orthorhombic MgSc2O4 (space group No. 64); SevenNet-0 (machine-learned potential); formation enthalpy -3.13 eV atom⁻¹
Ga4As3P (space group P-43m), O on As's site, in the growth that favours it most; r2SCAN with HSE06 band edges; formation energy at the VBM for charge state +1 1.59 eV; formation energy at the VBM for charge state 0 2.65 eV; formation energy at the VBM for charge state -1 3.41 eV; formation energy at the VBM for charge state -2 5.58 eV; formation energy at the VBM for charge state -3 7.55 eV